Calculated properties

| Crystal | Space group | Functional | Spin polarization of the current [%] |
|---|---|---|---|
| Rb2Cu3ZnF12 | R-3m, No. 166 | r2SCAN | -61 |